First-principles data

Compound & Space group & Case & Method & Theoretical smallest direct gap [eV] \\
\hline
orthorhombic Al3PSb2 & Imm2 & +1.5% biaxial strain in the (001) plane & hybrid DFT (HSE06) & 1.540 \\
rhombohedral BiAsSe3 & R3m & 2D form, 2 layers & hybrid DFT (HSE06) & 0.993 \\
tetragonal NaCdPSe4 & I-4 & - & hybrid DFT (HSE06) & 3.255 \\
monoclinic MgCd2PClI2 & Pm & - & EV93 & 2.025 \\